Within MACE-MPA-0 (machine-learned potential), monoclinic ordered Mg0.25Cd0.25Hg0.5Se (space group Cm) is found to have a polycrystalline shear modulus in the Voigt-Reuss-Hill approximation of 13.84 GPa, a Young's modulus (Voigt–Reuss–Hill average) of 37.21 GPa, a Poisson's ratio from the Hill-averaged bulk and shear moduli of 0.344, a longitudinal sound velocity vl (polycrystalline) of 3.131 km/s, an aggregate shear-wave velocity VS of 1.528 km/s and an elastic Debye temperature θD of 164.7 K.

Within PET-OMat-S (machine-learned potential), orthorhombic Au2GeSSe2 (space group Cmc2_1) (remark: doubtful: it relaxed to a cell whose proportions differ from the given one's by over 8%) is found to have a polycrystalline shear modulus in the Voigt-Reuss-Hill approximation of 4.74 GPa, a Young's modulus (Voigt–Reuss–Hill average) of 11.47 GPa, a Poisson's ratio from the Hill-averaged bulk and shear moduli of 0.209, a longitudinal sound velocity vl (polycrystalline) of 1.482 km/s, an aggregate shear-wave velocity VS of 0.899 km/s and an elastic Debye temperature θD of 94.18 K.

Within PET-OMAD-S (machine-learned potential), rhombohedral ordered PbGeS1.5Se0.5 (space group R-3m) is found to have a polycrystalline shear modulus in the Voigt-Reuss-Hill approximation of 29.25 GPa, a Young's modulus (Voigt–Reuss–Hill average) of 75.33 GPa, a c11 of 94.87 GPa, a c12 of 28.32 GPa, a c13 of 50.41 GPa and a c33 of 86.07 GPa.

Within MACE-MPA-0 (machine-learned potential), IrPdSi2 (space group Pmc21) is found to have a polycrystalline shear modulus in the Voigt-Reuss-Hill approximation of 73.84 GPa, a Young's modulus (Voigt–Reuss–Hill average) of 193.5 GPa, a Poisson's ratio from the Hill-averaged bulk and shear moduli of 0.310, a longitudinal sound velocity vl (polycrystalline) of 5.176 km/s, an aggregate shear-wave velocity VS of 2.715 km/s and an elastic Debye temperature θD of 369.0 K.

tetragonal Sr2CuO2ClBr (space group I4mm) was studied in MACE-MPA-0 (machine-learned potential), where its polycrystalline shear modulus in the Voigt-Reuss-Hill approximation equals 28.55 GPa, its Young's modulus (Voigt–Reuss–Hill average) equals 71.65 GPa, its c11 equals 127.7 GPa, its c12 equals 54.01 GPa, its c13 equals 27.25 GPa and its c33 equals 43.31 GPa.

orthorhombic ordered In0.25Al0.75P0.5Sb0.25As0.25 (space group Amm2) was studied in DFT (PBEsol), where its polycrystalline shear modulus in the Voigt-Reuss-Hill approximation equals 33.60 GPa, its Young's modulus (Voigt–Reuss–Hill average) equals 86.33 GPa, its highest phonon frequency at q = 0 for the cell used in the calculation equals 388.6 1/cm, its E_mix (ref. InAl3P2As2 and InAl3P2Sb2, both Amm2) equals 26.78 meV per atom, its Poisson's ratio from the Hill-averaged bulk and shear moduli equals 0.285 and its theoretical Vickers hardness (Hv, empirical model) equals 5.073 GPa.

Within MACE-MPA-0 (machine-learned potential), Na2CdSnO4 (space group I-4) is found to have a polycrystalline shear modulus in the Voigt-Reuss-Hill approximation of 17.03 GPa, a Young's modulus (Voigt–Reuss–Hill average) of 46.03 GPa, a c11 of 76.29 GPa, a c12 of 41.73 GPa, a c13 of 48.10 GPa and a c33 of 50.69 GPa.

hexagonal Ti3Nb3GeSi2 (space group P-62m) was studied in MACE-MPA-0 (machine-learned potential), where its polycrystalline shear modulus in the Voigt-Reuss-Hill approximation equals 107.2 GPa, its Young's modulus (Voigt–Reuss–Hill average) equals 267.8 GPa, its c11 equals 304.7 GPa, its c12 equals 106.8 GPa, its c13 equals 127.3 GPa and its c33 equals 273.3 GPa.

monoclinic Pb3BeSSe3 (space group Cm) was studied in DFT (PBEsol), where its polycrystalline shear modulus in the Voigt-Reuss-Hill approximation equals 12.08 GPa, its Young's modulus (Voigt–Reuss–Hill average) equals 31.46 GPa, its Poisson's ratio from the Hill-averaged bulk and shear moduli equals 0.302, its longitudinal sound velocity vl (polycrystalline) equals 2.459 km/s and its aggregate shear-wave velocity VS equals 1.309 km/s.

Within PET-MAD-S 1.6+D3(BJ) (machine-learned potential), rhombohedral rubidium sodium gold phosphide RbNa4AuP2 (space group R-3m) is found to have a polycrystalline shear modulus in the Voigt-Reuss-Hill approximation of 13.42 GPa, a Young's modulus (Voigt–Reuss–Hill average) of 33.68 GPa, a c11 of 60.51 GPa, a c12 of 21.24 GPa, a c13 of 6.03 GPa and a c33 of 33.25 GPa.

Pb2SiGe2C (space group P3m1) was studied in PET-MAD-S 1.6 (machine-learned potential), where its polycrystalline shear modulus in the Voigt-Reuss-Hill approximation equals 29.74 GPa, its Young's modulus (Voigt–Reuss–Hill average) equals 77.17 GPa, its c11 equals 102.3 GPa, its c12 equals 39.56 GPa, its c13 equals 42.34 GPa and its c33 equals 120.5 GPa.

Within DFT (PBEsol), hexagonal potassium beryllium phosphide KBeP (space group P-6m2) is found to have a polycrystalline shear modulus in the Voigt-Reuss-Hill approximation of 36.07 GPa, a Young's modulus (Voigt–Reuss–Hill average) of 86.54 GPa, a c11 of 139.2 GPa, a c12 of 32.43 GPa and a c13 of 8.08 GPa.

Within MACE-MPA-0 (machine-learned potential), PtRuNi2Al4 (space group Amm2) is found to have a polycrystalline shear modulus in the Voigt-Reuss-Hill approximation of 72.99 GPa, a Young's modulus (Voigt–Reuss–Hill average) of 193.2 GPa, a Poisson's ratio from the Hill-averaged bulk and shear moduli of 0.324, a longitudinal sound velocity vl (polycrystalline) of 5.821 km/s, an aggregate shear-wave velocity VS of 2.971 km/s and an elastic Debye temperature θD of 420.5 K.

Within PET-OMat-S (machine-learned potential), orthorhombic palladium indium tin antimonide Pd4InSn2Sb (space group Pmm2) (on the lattice of Ni4InSn2Sb) is found to have a polycrystalline shear modulus in the Voigt-Reuss-Hill approximation of 24.68 GPa, a Young's modulus (Voigt–Reuss–Hill average) of 71.02 GPa, a Poisson's ratio from the Hill-averaged bulk and shear moduli of 0.439, a longitudinal sound velocity vl (polycrystalline) of 4.488 km/s, an aggregate shear-wave velocity VS of 1.485 km/s and an elastic Debye temperature θD of 196.9 K.

tetragonal yttrium scandium sulfide YScS (space group P4/nmm) was studied in PET-MAD-S 1.6 (machine-learned potential), where its polycrystalline shear modulus in the Voigt-Reuss-Hill approximation equals 33.01 GPa, its Young's modulus (Voigt–Reuss–Hill average) equals 81.66 GPa, its c11 equals 115.2 GPa, its c12 equals 85.86 GPa, its c13 equals 32.71 GPa and its c33 equals 40.47 GPa.

Within MACE-MPA-0 (machine-learned potential), orthorhombic scandium hafnium nitride Sc2HfN3 (space group Immm) is found to have a polycrystalline shear modulus in the Voigt-Reuss-Hill approximation of 174.9 GPa, a Young's modulus (Voigt–Reuss–Hill average) of 417.8 GPa, a Poisson's ratio from the Hill-averaged bulk and shear moduli of 0.194, a longitudinal sound velocity vl (polycrystalline) of 7.835 km/s, an aggregate shear-wave velocity VS of 4.828 km/s and an elastic Debye temperature θD of 703.6 K.